Computed values

Calculations on a substitutionally disordered alloy of ZnxMg1−xV2O4 (x = 0.375) (No. 88) with r²SCAN+U yield a mean magnitude of ms(V) inside atomic spheres of 1.50 μB.